DFT results

r2SCAN+U run on monoclinic NaAgPuBr5 in C2/c, monoclinic finished: unit cell volume = 1091 Å³, number of atoms in the cell = 32
r2SCAN+rVV10 run on tetragonal PdAuZn in I4mm, tetragonal finished: unit cell volume (Z = 2) = 89.82 Å³